First-principles data

We ran derived from HSE06 and from an estimate of the branch point (r2SCAN+rVV10) on ordered InBr₀.₅Cl₀.₅ (Amm2, orthorhombic) and found that its shifted charge neutrality level (CNL) above the VBM is 0.1 eV.